DFT results

Compound & Space group & System & observed & Method & Result \\
\hline
α-gallium(III) nitride & - & -0.75% biaxial strain parallel to (0001) & GaN (P63mc): thermal conductivity 2 W/(cm K) (single crystal, 1e+18 carriers per cm³, in the basal plane, 298 K, n-type, laser flash), thermal conductivity 200 W/(m K) (single crystal, 1e+18 carriers per cm³, along c, 298 K, n-type, laser flash); unstrained GaN (P63mc): thermal conductivity 200 W/(m K) (300 K) & PET-OMAD-S (machine-learned potential) & κ$_{l}$,avg (300 K) 220.7 W/(m·K); lattice thermal conductivity κ$_{⊥}$ (normal to c) at 300 K 222.8 W/(m·K); κ$_{ph}$ ∥ c at 300 K 216.5 W/(m·K); mean phonon thermal conductivity κ$_{ph}$ at 300 K, excluding phonon-isotope scattering 290.5 W/(m·K) \\
MgZn$_{2}$S$_{3}$ & I-4m2, no. 119 & - & - & PET-OMAD-S (machine-learned potential) & κ$_{l}$,avg (300 K) 15.96 W/(m·K); lattice thermal conductivity κ$_{⊥}$ (normal to c) at 300 K 17.73 W/(m·K); mean phonon thermal conductivity κ$_{ph}$ at 300 K, excluding phonon-isotope scattering 16.58 W/(m·K) \\